First-principles data

Mg14CuAl (P-6m2), neutral Al-on-Mg antisite (next to 2 Cu and 10 Mg), 48-atom cell, from the pure elements | AM05 (remark: doubtful: it includes the strain energy of another functional's geometry) | formation energy: 0.21 eV
Sr3Zn2Al7 (C2/m), point defect Va_Al^{0} (7-fold site), pure-element reservoirs, 36-atom supercell | optB88-vdW (remark: doubtful: it includes the strain energy of another functional's geometry) | formation energy: 1.16 eV
PrNi4B (P6/mmm), point defect Va_Ni^{0}, Wyckoff 2c, x = 1/3, y = 2/3, z = 0, Ni-rich growth | r²SCAN | formation energy: 0.96 eV
Ba3Ti3O6(BO3)2 (P-62m), neutral Ti vacancy, Ti-rich | r²SCAN | formation energy: 13.29 eV
Cs2BaSn2Te4 (C2/m), point defect Va_Sn^{0}, pure-element reservoirs, 27-atom supercell | r²SCAN | formation energy: 1.82 eV
ordered In0.375Ga0.625N (Pm), point defect N_i^{0}, pure-element reservoirs, 32-atom supercell | PET-OMat-S (machine-learned potential) | formation energy: 3.60 eV
rhombohedral GeTe, point defect Va_Te^{0}, μ_Te at the Te-rich limit | r2SCAN+rVV10 | formation energy: 2.17 eV
K7TaAs4 (Pmn21), neutral As vacancy (8-fold site), 24-atom cell, from the pure elements | TM (remark: doubtful: it includes the strain energy of another functional's geometry) | formation energy: 3.31 eV